Task: estimate the r²SCAN result for CsAl2F7 (P4/mmm).
Answer: magnetic moment per formula unit 0.00 μB

Q: What does r2SCAN+U give for CaFeScO₄ (Pmc2₁, orthorhombic)?
A: The magnetic moment per formula unit is 0.00 μB.

Task: estimate the r²SCAN result for Ba₃W₂O₉ (R3̄c, rhombohedral).
Answer: magnetic moment per formula unit 0.00 μB

Task: estimate the vdW-DF-cx result for MnVSe₄ (P2/m, monoclinic).
Answer: magnetic moment per formula unit 4.07 μB

Q: What does r2SCAN+U+rVV10 give for Cs₃CoO₃ (Cmcm, orthorhombic)?
A: The magnetic moment per formula unit is 0.00 μB.

Q: What does AM05 give for MnS (I4̄m2, tetragonal)?
A: The magnetic moment per formula unit is 0.00 μB.

Task: estimate the HSE06 result for Co₅NiGe₄ (Pm, monoclinic) (remark: another spin order may be lower).
Answer: magnetic moment per formula unit 8.00 μB

Q: What does r2SCAN+rVV10 give for wurtzite HgTe (P6₃mc, hexagonal)?
A: The magnetic moment per formula unit is 0.00 μB.

Q: What does optB86b-vdW give for Pb₃Ti₂Br₄ (P3̄m1, trigonal)?
A: The magnetic moment per formula unit is 0.00 μB.

Task: estimate the r2SCANh result for pyrite-type ZnSe₂.
Answer: magnetic moment per formula unit 0.00 μB

Task: estimate the r2SCAN+rVV10 result for Te₅Se (I4/mmm, tetragonal).
Answer: magnetic moment per formula unit 0.00 μB

Task: estimate the r2SCAN+rVV10 result for BiSnSe₃ (P2₁/m, monoclinic).
Answer: magnetic moment per formula unit 0.00 μB

Q: What does r2SCAN+rVV10 give for Nd2SiS (I41/amd) (remark: 4f moments left out)?
A: The magnetic moment per formula unit is 0.00 μB.

Q: What does r2SCAN+rVV10 give for V4Ni5Sb5 (I-4) (remark: the magnetic order is undecided)?
A: The magnetic moment per formula unit is 0.00 μB.

Q: What does r²SCAN give for ScCl (R3̄m, rhombohedral) (remark: the magnetic order is undecided)?
A: The magnetic moment per formula unit is 0.85 μB.

Q: What does r²SCAN give for Pd₅In₂Al (Pbam, orthorhombic)?
A: The magnetic moment per formula unit is 0.00 μB.